Computed values

According to GFN1-xTB (tight binding), GeCSn14 (#216) has a unit cell volume of 1903 Å³ and a number of atoms in the cell of 64.